Calculated properties

## TiHf₃C₂Se₂ (P3m1)
r2SCAN results
DOS at the Fermi level (SOC included): 0.19 per eV per atom

## Au₃Ti₂ (Cmcm), on the lattice of Ti2Pd3
r2SCAN results
density of states N(E) averaged over approximately E_F ± 0.2 eV: 0.483 states/eV per atom
spin polarization around the Fermi energy: 36.04 %
largest on-site spin moment: 0.711 μB

## SnSe₁₋ₓTeₓ (x = 0.75) (Pnma), random solid solution
HSE06 results
calculated energy gap: 0.7 eV

## RbBeAmF6 (P21/m)
r2SCAN shifted to the HSE06 gap results
refractive index in the long-wavelength limit: 1.47
high-frequency dielectric constant ε_∞: 2.17
n at 589 nm: 1.48
birefringence in the long-wavelength limit: 0.011
birefringence value (Δn) at λ = 589 nm: 0.011
Abbe no.: 100

## La₄SiTe₂S (P2/m)
r2SCAN+rVV10 results
stiffness coefficient c46: 22.5 GPa

## GeO (Pbcm)
r2SCAN+rVV10 results
cell volume per atom: 15 Å³ per atom

## BiZnMg (C2/m)
r2SCAN+rVV10 results
average Bader charge of Mg: 1.53 e
average Bader charge of Zn: -0.64 e
average Bader charge of Bi: -0.89 e

## VTl₃O₄ (Imm2), -1.5% uniaxial strain along [100]
MACE-MPA-0 (machine-learned potential) results
total energy per atom referenced to zero strain: 0.615 meV per atom
uniaxial normal stress (compression negative): -0.590 GPa

## HfMgF₆ (R-3)
r2SCAN results
static dielectric constant: 5

## Sc₄Y₃LaO₁₂ (Pm), mobile holes (h⁺)
r2SCAN with spin–orbit coupling results
Seebeck coefficient at 300 K and a carrier concentration of 1e+18 cm⁻³: 618 uV/K
Seebeck coefficient at 300 K and a carrier concentration of 1e+19 cm⁻³: 421 uV/K
Seebeck coefficient at 300 K and a carrier concentration of 1e+20 cm⁻³: 242 uV/K
Seebeck coefficient at 300 K and a carrier concentration of 1e+21 cm⁻³: 121 uV/K

## Mn₂CoTe₄ (Fd-3m)
r2SCAN results
quadrupole asymmetry parameter for tellurium: 0.00

## ScGe (Pnma)
r2SCAN results
stiffness coefficient c44: 56.6 GPa
stiffness coefficient c55: 64.7 GPa
stiffness coefficient c66: 95.0 GPa

## NiIrO4 (P2/c)
r2SCAN+U results
electric field gradient (EFG) V_zz at nickel nuclei: -0.53 ×10²¹ V/m²
quadrupole asymmetry parameter for nickel: 0.28
magnitude of the Ni quadrupole coupling constant: 2.06 MHz
max. NQR freq. (Ni): 1.04 MHz

## Hf₃CaSrO₈ (Cm)
HSE12 results
calculated energy gap: 6.4 eV

## Ac3FeO6 (Cmc21)
HSE06 results
calculated E_g (direct): 4.55 eV
calculated band gap with SOC: 4.22 eV

## K3Cu2Br7 (I4/mmm)
r2SCAN+U+rVV10 results
density of electronic states at ε_F: 0.21 per eV per atom